First-principles data

When C2TaZr2 (C2/c) is calculated with r2SCAN, the distance to the convex hull is 48 meV atom⁻¹, the E_coh is 7.73 eV atom⁻¹, the density of states at the Fermi energy is 0.32 per eV per atom, the band value of the electronic specific heat coefficient is 3.80 mJ/(mol K²), the ρ_calc is 8.71 g cm⁻³ and the formation energy per atom including spin-orbit coupling is -0.814 eV atom⁻¹.
We ran r2SCAN+rVV10 on Sn3TeSe6 (P21/m) and found that its distance to the convex hull is 119 meV atom⁻¹, its E_coh is 3.19 eV atom⁻¹, its density of states at the Fermi energy is 0.009 per eV per atom, its band value of the electronic specific heat coefficient is 0.2 mJ/(mol K²), its ρ_calc is 5.63 g cm⁻³ and its formation energy per atom including spin-orbit coupling is -0.273 eV atom⁻¹.